First-principles data

| crystal | space group | functional | result |
|---|---|---|---|
| SrNiPd4Ge3 | Cmcm | r²SCAN | unit-cell volume 633.6 Å³; number of formula units Z 4 |
| monoclinic disodium trititanate | P2<sub>1</sub>/m | vdW-DF-cx | unit-cell volume 290.9 Å³; number of formula units Z 2; volume per atom 12.12 Å³ |